First-principles data

AgSrO$_{2}$ (space group P4/mmm); r2SCAN meta-GGA; mean Bader basin volume (Ag): 16.7 Å³; mean Bader basin volume (Sr): 16.1 Å³; mean Bader basin volume (O): 13.2 Å³
CaSbTe$_{2}$F (space group P4/nmm); r2SCAN+rVV10; mean Bader basin volume (Ca): 13.4 Å³; mean Bader basin volume (Sb): 25.7 Å³; mean Bader basin volume (Te): 40.1 Å³; mean Bader basin volume (F): 13.9 Å³
RuInZn$_{2}$O$_{6}$ (space group C2/c); r2SCAN meta-GGA; mean Bader basin volume (Zn): 10.6 Å³; mean Bader basin volume (In): 11.6 Å³; mean Bader basin volume (Ru): 10.0 Å³; mean Bader basin volume (O): 12.7 Å³
GaAg$_{2}$CsF$_{6}$ (space group R$\bar{3}$); r2SCAN meta-GGA; mean Bader basin volume (Cs): 34.7 Å³; mean Bader basin volume (Ag): 21.3 Å³; mean Bader basin volume (Ga): 6.5 Å³; mean Bader basin volume (F): 14.4 Å³
Nb3Mn4Al (space group P4/mmm); r2SCAN meta-GGA; mean Bader basin volume (Nb): 15.1 Å³; mean Bader basin volume (Mn): 14.8 Å³; mean Bader basin volume (Al): 13.4 Å³
ScAcK$_{2}$Te$_{4}$ (space group P2/m); r2SCAN+rVV10; mean Bader basin volume (K): 22.8 Å³; mean Bader basin volume (Sc): 12.8 Å³; mean Bader basin volume (Ac): 26.9 Å³; mean Bader basin volume (Te): 51.9 Å³
TaAg$_{2}$SbO$_{6}$ (space group Fm$\bar{3}$m); r2SCAN meta-GGA; mean Bader basin volume (Ag): 17.0 Å³; mean Bader basin volume (Ta): 8.7 Å³; mean Bader basin volume (Sb): 8.3 Å³; mean Bader basin volume (O): 11.9 Å³
Pt$_{3}$Ni$_{2}$Mn$_{3}$ (space group Immm); r2SCAN meta-GGA; mean Bader basin volume (Mn): 10.2 Å³; mean Bader basin volume (Ni): 11.4 Å³; mean Bader basin volume (Pt): 18.6 Å³
AgMg$_{3}$Y$_{4}$ (space group P4/mmm); r2SCAN meta-GGA; mean Bader basin volume (Y): 22.1 Å³; mean Bader basin volume (Mg): 30.2 Å³; mean Bader basin volume (Ag): 34.5 Å³
InZr$_{2}$Sb$_{2}$ (space group P4/mbm); r2SCAN meta-GGA; mean Bader basin volume (Zr): 16.2 Å³; mean Bader basin volume (In): 26.6 Å³; mean Bader basin volume (Sb): 30.5 Å³
Co2Cu4YCaSr4O14 (space group C2/m); r2SCAN+U; mean Bader basin volume (Sr): 16.2 Å³; mean Bader basin volume (Ca): 10.9 Å³; mean Bader basin volume (Y): 11.8 Å³; mean Bader basin volume (Cu): 9.7 Å³; mean Bader basin volume (Co): 10.7 Å³; mean Bader basin volume (O): 13.4 Å³
Ti$_{3}$FeSr$_{6}$O$_{14}$ (space group P4mm); r2SCAN+U; mean Bader basin volume (Sr): 16.0 Å³; mean Bader basin volume (Fe): 6.7 Å³; mean Bader basin volume (Ti): 6.6 Å³; mean Bader basin volume (O): 13.2 Å³
Sr$_{2}$N$_{2}$S (space group C2/c); r2SCAN meta-GGA; mean Bader basin volume (Sr): 18.3 Å³; mean Bader basin volume (N): 16.1 Å³; mean Bader basin volume (S): 34.3 Å³
WTl$_{2}$Cl$_{6}$ (space group I4/mmm); r2SCAN+U+rVV10; mean Bader basin volume (Tl): 29.7 Å³; mean Bader basin volume (W): 12.7 Å³; mean Bader basin volume (Cl): 27.2 Å³
Zn$_{17}$Tm$_{2}$ (space group R$\bar{3}$m); r2SCAN meta-GGA; mean Bader basin volume (Tm): 16.6 Å³; mean Bader basin volume (Zn): 15.1 Å³
ordered Rb$_{0.5}$K$_{0.5}$GaH$_{4}$ (space group R$\bar{3}$); r2SCAN meta-GGA; mean Bader basin volume (Rb): 28.4 Å³; mean Bader basin volume (K): 23.4 Å³; mean Bader basin volume (Ga): 18.1 Å³; mean Bader basin volume (H): 13.8 Å³
CeK$_{2}$RbCl$_{6}$ (space group P2$_{1}$/c); r2SCAN+U; mean Bader basin volume (Rb): 28.5 Å³; mean Bader basin volume (K): 22.6 Å³; mean Bader basin volume (Ce): 20.0 Å³; mean Bader basin volume (Cl): 38.2 Å³
S (space group Cc); r2SCAN+rVV10; mean Bader basin volume (S): 26.9 Å³
LuBaGe$_{4}$N$_{7}$ (space group P6$_{3}$mc); r2SCAN meta-GGA; mean Bader basin volume (Ba): 23.3 Å³; mean Bader basin volume (Lu): 11.9 Å³; mean Bader basin volume (Ge): 8.9 Å³; mean Bader basin volume (N): 14.5 Å³
Mn$_{2}$La$_{3}$Ge$_{7}$ (space group Cmmm); r2SCAN meta-GGA; mean Bader basin volume (La): 22.1 Å³; mean Bader basin volume (Mn): 14.1 Å³; mean Bader basin volume (Ge): 23.2 Å³
Al$_{11}$NiLa (space group C2/m); r2SCAN meta-GGA; mean Bader basin volume (La): 22.2 Å³; mean Bader basin volume (Ni): 21.1 Å³; mean Bader basin volume (Al): 16.1 Å³
BaTlLiBr$_{4}$ (space group P2$_{1}$/m); r2SCAN+rVV10; mean Bader basin volume (Li): 3.6 Å³; mean Bader basin volume (Tl): 32.6 Å³; mean Bader basin volume (Ba): 27.5 Å³; mean Bader basin volume (Br): 40.0 Å³
Sc3Zr3MnTe2 (space group P-62m); r2SCAN meta-GGA; mean Bader basin volume (Sc): 12.8 Å³; mean Bader basin volume (Zr): 21.5 Å³; mean Bader basin volume (Mn): 27.0 Å³; mean Bader basin volume (Te): 32.6 Å³
In$_{2}$Co$_{2}$Y$_{2}$C (space group C2/m); r2SCAN meta-GGA; mean Bader basin volume (Y): 16.3 Å³; mean Bader basin volume (Co): 15.8 Å³; mean Bader basin volume (In): 27.2 Å³; mean Bader basin volume (C): 14.1 Å³